Simulation summary

When monoclinic thallium indium neptunium sulfide Tl$_{3}$InNp$_{2}$S$_{6}$ (space group C2/m, No. 12) is calculated with r2SCAN+rVV10, the bare plasma frequency ω$_{pl}$ is 0.25 eV, the root-mean-square Fermi velocity is 1.88 ×10⁵ m/s, the lowest plasma frequency ω$_{p}$ is 0.11 eV, the largest principal plasma frequency is 0.30 eV and the spin polarisation of the current is 100 %. We ran r2SCAN meta-GGA on monoclinic Zn-Ga-Al compound Zn$_{2}$GaAl$_{6}$ (space group C2/m, No. 12) and found that its bare plasma frequency ω$_{pl}$ is 9.09 eV, its root-mean-square Fermi velocity is 11.9 ×10⁵ m/s, its ρ$_{0λ}$ product is 7.55 ×10⁻¹⁶ Ω m², its lowest plasma frequency ω$_{p}$ is 8.63 eV, its largest principal plasma frequency is 9.59 eV and its ρλ along the most favorable axis is 6.96 ×10⁻¹⁶ Ω m². We ran r2SCAN meta-GGA on Rh7Pt5 (space group C2/m) and found that its bare plasma frequency ω$_{pl}$ is 7.07 eV, its root-mean-square Fermi velocity is 4.18 ×10⁵ m/s, its ρ$_{0λ}$ product is 4.51 ×10⁻¹⁶ Ω m², its lowest plasma frequency ω$_{p}$ is 6.87 eV, its largest principal plasma frequency is 7.31 eV and its ρλ along the most favorable axis is 4.24 ×10⁻¹⁶ Ω m². We ran r2SCAN meta-GGA on tetragonal Ta-Mn compound Ta$_{3}$Mn (space group P4/mmm, No. 123) and found that its bare plasma frequency ω$_{pl}$ is 6.12 eV, its root-mean-square Fermi velocity is 6.15 ×10⁵ m/s, its ρ$_{0λ}$ product is 8.41 ×10⁻¹⁶ Ω m², its lowest plasma frequency ω$_{p}$ is 4.72 eV, its largest principal plasma frequency is 6.71 eV and its ρλ along the most favorable axis is 7.14 ×10⁻¹⁶ Ω m².